First-principles data

BaGeF6 in R-3m, interstitial F, in the growth that favours it most / r²SCAN with HSE06 band edges / formation energy in the +1 charge state with the Fermi level at the valence band maximum 1.12 eV / formation energy in the 0 charge state with the Fermi level at the valence band maximum 2.39 eV / formation energy in the -1 charge state with the Fermi level at the valence band maximum 5.73 eV
CuGa2AsS2 in No. 119, H_{i} / r²SCAN with HSE06 band edges / ε(+1/-1) − Ev 1.02 eV / Ec − ε(+1/-1) 0.15 eV
YRh2Bi2 in Pmmn / r2SCAN / principal EFG component Vzz at the Y site -4.28 ×10²¹ V/m² / EFG asymmetry parameter η at the Y site 0.71
silver iron fluoride (AgFeF4) in No. 63 / r²SCAN+U / elastic modulus c11 198 GPa / elastic modulus c12 42.1 GPa / elastic modulus c13 40.2 GPa / elastic modulus c22 64.8 GPa / elastic modulus c23 39.8 GPa / elastic modulus c33 166 GPa